Al12CaO19 (space group P63mc) | r2SCAN + SOC | valence-band spin-splitting energy: 0.00 meV | spin splitting of the conduction band: 0.00 meV
PRb2SbSn2 (space group P3m1) | r2SCAN + SOC | valence-band spin-splitting energy: 0.00 meV | spin splitting of the conduction band: 35 meV | SOC-induced spin-splitting parameter α (conduction band): 0.76 eV Å
La6O5S8Ti2 (space group P21/m) | r2SCAN + SOC | valence-band spin-splitting energy: 0.00 meV | spin-splitting coefficient α_VB: 0.00 eV Å | spin splitting of the conduction band: 0.00 meV | SOC-induced spin-splitting parameter α (conduction band): 0.00 eV Å
Pb2Rb2Se6U (space group C2/m) | r2SCAN + SOC | valence-band spin-splitting energy: 0.00 meV | spin-splitting coefficient α_VB: 0.00 eV Å | spin splitting of the conduction band: 0.00 meV | SOC-induced spin-splitting parameter α (conduction band): 0.00 eV Å
Al2O5Si (space group Pm) | r2SCAN + SOC | valence-band spin-splitting energy: 0.00 meV | spin splitting of the conduction band: 0.00 meV
C14H9Cl3N2 (space group P-1) | r2SCAN + SOC | valence-band spin-splitting energy: 0.00 meV | spin-splitting coefficient α_VB: 0.00 eV Å | spin splitting of the conduction band: 0.00 meV | SOC-induced spin-splitting parameter α (conduction band): 0.00 eV Å
C2H5K2NO5S2 (space group P21/c) | r2SCAN + SOC | valence-band spin-splitting energy: 0.00 meV | spin-splitting coefficient α_VB: 0.00 eV Å | spin splitting of the conduction band: 0.00 meV | SOC-induced spin-splitting parameter α (conduction band): 0.00 eV Å
F5FrPd (space group Imma) | r2SCAN + SOC | valence-band spin-splitting energy: 0.00 meV | spin-splitting coefficient α_VB: 0.00 eV Å | spin splitting of the conduction band: 0.00 meV | SOC-induced spin-splitting parameter α (conduction band): 0.00 eV Å
PS3Zr3 (space group I4132) | r2SCAN + SOC | valence-band spin-splitting energy: 32 meV | spin splitting of the conduction band: 4 meV
CsNbN2 (space group Fd-3m) | r2SCAN + SOC | valence-band spin-splitting energy: 0.00 meV | spin-splitting coefficient α_VB: 0.00 eV Å | spin splitting of the conduction band: 0.00 meV | SOC-induced spin-splitting parameter α (conduction band): 0.00 eV Å
Cd2Ge3O8 (space group C2/m) | r2SCAN + SOC | valence-band spin-splitting energy: 0.00 meV | spin-splitting coefficient α_VB: 0.00 eV Å | spin splitting of the conduction band: 0.00 meV | SOC-induced spin-splitting parameter α (conduction band): 0.00 eV Å